Calculations on D022 TaAl3 with r²SCAN+rVV10 yield a unit cell volume (Z = 2) of 124.5 Å³. With DFT-PBEsol, we obtain for B2 PtAl a unit cell volume (2 atoms) of 28.65 Å³.